ZrNi₂Pt in I4̄m2, #119 | r²SCAN | Zr 4d contribution to N(EF) in states per eV per Zr atom 0.31 | Ni 3d contribution to N(EF) in states per eV per Ni atom 0.54 | Pt 5d contribution to N(EF) in states per eV per Pt atom 0.26
Fe6CoPd12 in R-3 | r²SCAN | Fe 3d contribution to N(EF) in states per eV per Fe atom 0.90 | Co 3d contribution to N(EF) in states per eV per Co atom 0.76 | Pd 4d contribution to N(EF) in states per eV per Pd atom 0.29
Y₄Pd₃Pt in Pm, #6 | r²SCAN | Y 4d contribution to N(EF) in states per eV per Y atom 0.83 | Pd 4d contribution to N(EF) in states per eV per Pd atom 0.10 | Pt 5d contribution to N(EF) in states per eV per Pt atom 0.11
FeCo₃Al₄ in P4/mmm, #123 | r²SCAN | Fe 3d contribution to N(EF) in states per eV per Fe atom 0.53 | Co 3d contribution to N(EF) in states per eV per Co atom 0.23 | Al 3p contribution to N(EF) in states per eV per Al atom 0.087
Pd₆PtSn₁₂ in R3̄, #148 | r²SCAN | Pd 4d contribution to N(EF) in states per eV per Pd atom 0.16 | Pt 5d contribution to N(EF) in states per eV per Pt atom 0.16 | Sn 5s contribution to N(EF) in states per eV per Sn atom 0.075 | Sn 5p contribution to N(EF) in states per eV per Sn atom 0.39
Ca3Co4Ga2 in C2/m | r²SCAN | Ca 3d contribution to N(EF) in states per eV per Ca atom 0.15 | Co 3d contribution to N(EF) in states per eV per Co atom 0.36 | Ga 4s contribution to N(EF) in states per eV per Ga atom 0.023 | Ga 4p contribution to N(EF) in states per eV per Ga atom 0.42
Ca₈IrPt₂ in Cm, #8 | r²SCAN | Ca 3d contribution to N(EF) in states per eV per Ca atom 0.31 | Ir 5d contribution to N(EF) in states per eV per Ir atom 0.21 | Pt 5d contribution to N(EF) in states per eV per Pt atom 0.060
YBiRuO₆ in P3̄1c, #163 | r²SCAN | Y 4d contribution to N(EF) in states per eV per Y atom 0.023 | Bi 6s contribution to N(EF) in states per eV per Bi atom 0.096 | Bi 6p contribution to N(EF) in states per eV per Bi atom 0.011 | Ru 4d contribution to N(EF) in states per eV per Ru atom 0.59 | O 2p contribution to N(EF) in states per eV per O atom 0.21
RuSe in P4/nmm, #129 | r2SCAN+rVV10 | Ru 4d contribution to N(EF) in states per eV per Ru atom 0.61 | Se 4p contribution to N(EF) in states per eV per Se atom 0.13
Nb₂S₃ in P2₁/m, #11 | r²SCAN | Nb 4d contribution to N(EF) in states per eV per Nb atom 0.85 | S 3p contribution to N(EF) in states per eV per S atom 0.13
Y₂ScAl₃ in P4/mmm, #123 | r²SCAN | Y 4d contribution to N(EF) in states per eV per Y atom 0.47 | Sc 3d contribution to N(EF) in states per eV per Sc atom 0.65 | Al 3p contribution to N(EF) in states per eV per Al atom 0.15
Ba₆AsSe₂Cl₃ in C2/m, #12 | r2SCAN+rVV10 | Ba 5d contribution to N(EF) in states per eV per Ba atom 0.58 | As 4s contribution to N(EF) in states per eV per As atom 0.001 | As 4p contribution to N(EF) in states per eV per As atom 0.045 | Se 4p contribution to N(EF) in states per eV per Se atom 0.028 | Cl 3p contribution to N(EF) in states per eV per Cl atom 0.023
SrPdAs in I4₁md, #109 | r²SCAN | Sr 4d contribution to N(EF) in states per eV per Sr atom 0.20 | Pd 4d contribution to N(EF) in states per eV per Pd atom 0.33 | As 4s contribution to N(EF) in states per eV per As atom 0.017 | As 4p contribution to N(EF) in states per eV per As atom 0.55
Zr₄Nb₂Au₃C₃ in C2/c, #15 | r²SCAN | Zr 4d contribution to N(EF) in states per eV per Zr atom 0.72 | Nb 4d contribution to N(EF) in states per eV per Nb atom 0.76 | Au 5d contribution to N(EF) in states per eV per Au atom 0.093 | C 2p contribution to N(EF) in states per eV per C atom 0.15
LuFe₄Al₈ in I4/mmm, #139 | r²SCAN | Lu 5d contribution to N(EF) in states per eV per Lu atom 0.49 | Lu 4f contribution to N(EF) in states per eV per Lu atom 0.003 | Fe 3d contribution to N(EF) in states per eV per Fe atom 0.83 | Al 3p contribution to N(EF) in states per eV per Al atom 0.18
CeCdTl in P6₃/mmc, #194 | r²SCAN | Ce 5d contribution to N(EF) in states per eV per Ce atom 0.67 | Ce 4f contribution to N(EF) in states per eV per Ce atom 0.35 | Cd 4d contribution to N(EF) in states per eV per Cd atom 0.014 | Tl 6s contribution to N(EF) in states per eV per Tl atom 0.013 | Tl 6p contribution to N(EF) in states per eV per Tl atom 0.45
Y₂Ru₅ZnB₂ in P4/mbm, #127 | r²SCAN | Y 4d contribution to N(EF) in states per eV per Y atom 0.28 | Ru 4d contribution to N(EF) in states per eV per Ru atom 1.34 | Zn 3d contribution to N(EF) in states per eV per Zn atom 0.053 | B 2p contribution to N(EF) in states per eV per B atom 0.26
Pd₅Zn₂Al in Pbam, #55 | r²SCAN | Pd 4d contribution to N(EF) in states per eV per Pd atom 0.17 | Zn 3d contribution to N(EF) in states per eV per Zn atom 0.009 | Al 3p contribution to N(EF) in states per eV per Al atom 0.41
Sc₃Te₄ in Pbam, #55 | r2SCAN+rVV10 | Sc 3d contribution to N(EF) in states per eV per Sc atom 0.70 | Te 5s contribution to N(EF) in states per eV per Te atom 0.002 | Te 5p contribution to N(EF) in states per eV per Te atom 0.045
Ca₈AuSn₂ in C2/m, #12 | r²SCAN | Ca 3d contribution to N(EF) in states per eV per Ca atom 0.35 | Au 5d contribution to N(EF) in states per eV per Au atom 0.048 | Sn 5s contribution to N(EF) in states per eV per Sn atom 0.007 | Sn 5p contribution to N(EF) in states per eV per Sn atom 0.12
MnAuAl₂ in P4/mmm, #123 | r²SCAN | Mn 3d contribution to N(EF) in states per eV per Mn atom 0.56 | Au 5d contribution to N(EF) in states per eV per Au atom 0.060 | Al 3p contribution to N(EF) in states per eV per Al atom 0.21
Mg₅InAl in C2/c, #15 | r²SCAN | In 5s contribution to N(EF) in states per eV per In atom 0.082 | In 5p contribution to N(EF) in states per eV per In atom 0.37 | Al 3p contribution to N(EF) in states per eV per Al atom 0.40
Ca₂InGa₇ in P4̄m2, #115 | r²SCAN | Ca 3d contribution to N(EF) in states per eV per Ca atom 0.13 | In 5s contribution to N(EF) in states per eV per In atom 0.078 | In 5p contribution to N(EF) in states per eV per In atom 0.13 | Ga 4s contribution to N(EF) in states per eV per Ga atom 0.042 | Ga 4p contribution to N(EF) in states per eV per Ga atom 0.16
Ba2GaBiP in P21/m | r2SCAN+rVV10 | Ba 5d contribution to N(EF) in states per eV per Ba atom 0.44 | Ga 4s contribution to N(EF) in states per eV per Ga atom 0.11 | Ga 4p contribution to N(EF) in states per eV per Ga atom 0.46 | Bi 6s contribution to N(EF) in states per eV per Bi atom 0.042 | Bi 6p contribution to N(EF) in states per eV per Bi atom 0.32 | P 3p contribution to N(EF) in states per eV per P atom 0.17
Zr3Pt12Al in P4/mmm | r²SCAN | Zr 4d contribution to N(EF) in states per eV per Zr atom 0.062 | Pt 5d contribution to N(EF) in states per eV per Pt atom 0.32 | Al 3p contribution to N(EF) in states per eV per Al atom 0.055
Sc₃Ir₂Ag in P4/mmm, #123 | r²SCAN | Sc 3d contribution to N(EF) in states per eV per Sc atom 0.42 | Ir 5d contribution to N(EF) in states per eV per Ir atom 0.21 | Ag 4d contribution to N(EF) in states per eV per Ag atom 0.054
Ca₂ScIr₇P₃ in Cm, #8 | r²SCAN | Ca 3d contribution to N(EF) in states per eV per Ca atom 0.24 | Sc 3d contribution to N(EF) in states per eV per Sc atom 0.45 | Ir 5d contribution to N(EF) in states per eV per Ir atom 0.52 | P 3p contribution to N(EF) in states per eV per P atom 0.32
Ag₂Sn₂Bi in P4/mbm, #127 | r²SCAN | Ag 4d contribution to N(EF) in states per eV per Ag atom 0.066 | Sn 5s contribution to N(EF) in states per eV per Sn atom 0.088 | Sn 5p contribution to N(EF) in states per eV per Sn atom 0.56 | Bi 6s contribution to N(EF) in states per eV per Bi atom 0.037 | Bi 6p contribution to N(EF) in states per eV per Bi atom 0.56
WMo8 in I4/mmm | r²SCAN | W 5d contribution to N(EF) in states per eV per W atom 0.40 | Mo 4d contribution to N(EF) in states per eV per Mo atom 0.50
MgPd₆Ag₃ in P2₁/m, #11 | r²SCAN | Pd 4d contribution to N(EF) in states per eV per Pd atom 0.58 | Ag 4d contribution to N(EF) in states per eV per Ag atom 0.066
Ce₂ReAl₃ in P6₃/mmc, #194 | r²SCAN | Ce 5d contribution to N(EF) in states per eV per Ce atom 0.38 | Ce 4f contribution to N(EF) in states per eV per Ce atom 1.26 | Re 5d contribution to N(EF) in states per eV per Re atom 0.38 | Al 3p contribution to N(EF) in states per eV per Al atom 0.12
Ag₂As₃Se₆ in C2/m, #12 | r²SCAN | Ag 4d contribution to N(EF) in states per eV per Ag atom 0.17 | As 4s contribution to N(EF) in states per eV per As atom 0.17 | As 4p contribution to N(EF) in states per eV per As atom 0.044 | Se 4p contribution to N(EF) in states per eV per Se atom 0.47